Simulation summary

When ordered Hg0.5Cd0.5Se [R3m, #160] is calculated with HSE06+SOC, the electron effective mass along the lightest direction is 0.051 m_0, the largest principal electron effective mass is 0.058 m_0, the electron effective mass for density of states calculations is 0.047 m_0, the effective density of states for electrons at T = 300 K is 2.6e+17 cm⁻³, the hole effective mass is 0.66 m_0 and the smallest principal hole effective mass is 0.58 m_0.
When ZrTiSe4 [P2/m] is calculated with HSE06+SOC, the electron effective mass along the lightest direction is 0.38 m_0, the largest principal electron effective mass is 2.1 m_0, the electron effective mass for density of states calculations is 0.77 m_0, the effective density of states for electrons at T = 300 K is 1.7e+19 cm⁻³, the hole effective mass is 0.23 m_0 and the smallest principal hole effective mass is 0.16 m_0.